DFT results

DFT-PBE gives zinc blende indium phosphide (uniaxial strain ε = -1.5% along [001]) a hole conductivity effective mass (directional harmonic mean) of 0.089 m_e, a ΔE vs. the undeformed cell of 1.019 meV/atom and a σ_uniaxial (tensile > 0) of -0.802 GPa. In the lab, unstrained InP (F-43m) shows a hole mass of 0.6 m_e (300 K).
rSCAN predicts that ZnS [F-43m] (on the lattice of ZnSe) has a hole conductivity effective mass (directional harmonic mean) of 0.382 m_e. Experiment gives unstrained ZnS (zincblende, F-43m) a hole mass of 0.59 m_e (300 K).
DFT-PBEsol predicts that GeSi₅C₆ [P3m1, No. 156] has a hole conductivity effective mass (directional harmonic mean) of 0.613 m_e.
DFT-PBE gives rock salt lithium fluoride (remark: doubtful) a hole conductivity effective mass (directional harmonic mean) of 2.415 m_e.